Computed values

Crystal  Symmetry  Method  Result
C2H9FeNO7P2  P-1  r2SCAN+U+rVV10  average partial charge on nitrogen by Bader partitioning -1.23 e; average partial charge on hydrogen by Bader partitioning 0.39 e; average partial charge on iron by Bader partitioning 1.55 e; average partial charge on carbon by Bader partitioning -0.37 e; average partial charge on phosphorus by Bader partitioning 3.64 e; average partial charge on oxygen by Bader partitioning -1.48 e
ScHf₃Zr₂ intermetallic  P6̄2m  r2SCAN meta-GGA  average partial charge on scandium by Bader partitioning 1.22 e; average partial charge on hafnium by Bader partitioning -0.40 e; average partial charge on zirconium by Bader partitioning 0.00 e
Ca3Au8Bi  P3m1  r2SCAN meta-GGA  average partial charge on calcium by Bader partitioning 1.45 e; average partial charge on gold by Bader partitioning -0.55 e; average partial charge on bismuth by Bader partitioning 0.02 e
Ti₂Ga intermetallic  P6₃/mmc  r2SCAN meta-GGA  average partial charge on titanium by Bader partitioning 0.84 e; average partial charge on gallium by Bader partitioning -1.68 e
La₃Pt₄Zn₂ intermetallic  C2/m  r2SCAN meta-GGA  average partial charge on lanthanum by Bader partitioning 1.60 e; average partial charge on platinum by Bader partitioning -1.30 e; average partial charge on zinc by Bader partitioning 0.20 e
AuScOSe  P222₁  r2SCAN meta-GGA  average partial charge on gold by Bader partitioning -0.08 e; average partial charge on scandium by Bader partitioning 2.02 e; average partial charge on oxygen by Bader partitioning -1.37 e; average partial charge on selenium by Bader partitioning -0.57 e
Li2Sr4Al2Ta2ON8  P21/c  r2SCAN meta-GGA  average partial charge on lithium by Bader partitioning 0.87 e; average partial charge on strontium by Bader partitioning 1.52 e; average partial charge on aluminum by Bader partitioning 2.48 e; average partial charge on tantalum by Bader partitioning 2.39 e; average partial charge on oxygen by Bader partitioning -1.61 e; average partial charge on nitrogen by Bader partitioning -1.99 e
Ag₂Zn intermetallic  P6̄2m  r2SCAN meta-GGA  average partial charge on silver by Bader partitioning -0.13 e; average partial charge on zinc by Bader partitioning 0.27 e
CeU₂O₇ (cerium uranium oxide)  C2/m  r2SCAN+U  average partial charge on cerium by Bader partitioning 2.42 e; average partial charge on uranium by Bader partitioning 2.90 e; average partial charge on oxygen by Bader partitioning -1.18 e
Bi₃AuS₅ (bismuth gold sulfide)  C2/m  r2SCAN+rVV10  average partial charge on bismuth by Bader partitioning 1.34 e; average partial charge on gold by Bader partitioning 0.19 e; average partial charge on sulfur by Bader partitioning -0.84 e
Pd₈InP₂ (palladium indium phosphide)  C2/m  r2SCAN meta-GGA  average partial charge on palladium by Bader partitioning -0.11 e; average partial charge on indium by Bader partitioning 0.77 e; average partial charge on phosphorus by Bader partitioning 0.07 e
CsAuI₄ (cesium gold iodide)  C2/c  r2SCAN+rVV10  average partial charge on cesium by Bader partitioning 0.82 e; average partial charge on gold by Bader partitioning 0.14 e; average partial charge on iodine by Bader partitioning -0.24 e
CrNi₁₄Cu intermetallic  P4/mmm  r2SCAN meta-GGA  average partial charge on chromium by Bader partitioning 0.83 e; average partial charge on nickel by Bader partitioning -0.06 e; average partial charge on copper by Bader partitioning 0.06 e
BaPb₃ intermetallic  R3̄m  r2SCAN meta-GGA  average partial charge on barium by Bader partitioning 1.19 e; average partial charge on lead by Bader partitioning -0.40 e
U₂Nb₃Ge₄ (uranium niobium germanide)  Pnma  r2SCAN meta-GGA  average partial charge on uranium by Bader partitioning 1.25 e; average partial charge on niobium by Bader partitioning 0.79 e; average partial charge on germanium by Bader partitioning -1.22 e
Nb₂Te₆I  P2₁/c  r2SCAN+rVV10  average partial charge on niobium by Bader partitioning 1.18 e; average partial charge on tellurium by Bader partitioning -0.32 e; average partial charge on iodine by Bader partitioning -0.47 e
Sc₂PuS₄ (scandium plutonium sulfide)  Cmcm  r2SCAN meta-GGA  average partial charge on scandium by Bader partitioning 1.82 e; average partial charge on plutonium by Bader partitioning 1.68 e; average partial charge on sulfur by Bader partitioning -1.33 e
Ti2Cu2Au  P4/mbm  r2SCAN meta-GGA  average partial charge on titanium by Bader partitioning 1.48 e; average partial charge on copper by Bader partitioning -0.89 e; average partial charge on gold by Bader partitioning -1.18 e
BaPdAuGa₂ intermetallic  P4/nmm  r2SCAN meta-GGA  average partial charge on barium by Bader partitioning 1.28 e; average partial charge on palladium by Bader partitioning -0.94 e; average partial charge on gold by Bader partitioning -0.82 e; average partial charge on gallium by Bader partitioning 0.24 e
Fr₂SnTeSe₂  C2/m  r2SCAN+rVV10  average partial charge on francium by Bader partitioning 0.80 e; average partial charge on tin by Bader partitioning 1.11 e; average partial charge on tellurium by Bader partitioning -0.81 e; average partial charge on selenium by Bader partitioning -0.95 e
BaZnAlGe2  I-4m2  r2SCAN meta-GGA  average partial charge on barium by Bader partitioning 1.28 e; average partial charge on zinc by Bader partitioning 0.12 e; average partial charge on aluminum by Bader partitioning 1.56 e; average partial charge on germanium by Bader partitioning -1.48 e
ordered AgAlSe₁.₅S₀.₅  C2  r2SCAN meta-GGA  average partial charge on silver by Bader partitioning 0.38 e; average partial charge on aluminum by Bader partitioning 2.26 e; average partial charge on selenium by Bader partitioning -1.30 e; average partial charge on sulfur by Bader partitioning -1.39 e
CaCu₃Cr₂Sb₂O₁₂  Pn3̄  r2SCAN+U  average partial charge on calcium by Bader partitioning 1.61 e; average partial charge on copper by Bader partitioning 1.21 e; average partial charge on chromium by Bader partitioning 1.93 e; average partial charge on antimony by Bader partitioning 3.08 e; average partial charge on oxygen by Bader partitioning -1.27 e
NiRhAs (nickel rhodium arsenide)  P4/nmm  r2SCAN meta-GGA  average partial charge on nickel by Bader partitioning 0.11 e; average partial charge on rhodium by Bader partitioning -0.05 e; average partial charge on arsenic by Bader partitioning -0.06 e